tetragonal GaIn<sub>4</sub>Sb<sub>5</sub> [I-4]; DFT (LDA); cell volume V 649.4 Å³; number of formula units Z 2
orthorhombic Ta<sub>3</sub>Ti<sub>2</sub>B<sub>6</sub> [Amm2]; DFT-r2SCAN; cell volume V 228.1 Å³; number of atoms in the cell 22; volume per atom 10.37 Å³
trigonal Mo<sub>3</sub>SCl<sub>7</sub> [P3m1]; r2SCAN+U+rVV10; cell volume V (11 atoms) 261.1 Å³; volume per atom 23.74 Å³
monoclinic Te<sub>2</sub>SbAsI<sub>2</sub> [Pm]; rVV10; cell volume V 215.1 Å³; number of formula units Z 1
3R-CuLaO<sub>2</sub>; DFT-r2SCAN; cell volume V (hexagonal axes, Z = 3) 216.9 Å³; volume per atom 18.08 Å³
cubic Al<sub>2</sub>Lu<sub>6</sub>O [Fm-3m]; HSE03; cell volume V 816.9 Å³; number of atoms in the cell 36
monoclinic Cu<sub>4</sub>AgPt [Pm]; SevenNet-l3i5 (machine-learned potential); cell volume V 81.16 Å³; number of formula units Z 1
bismutocolumbite (bismuth niobate); RPBE; cell volume V (Z = 4) 364.1 Å³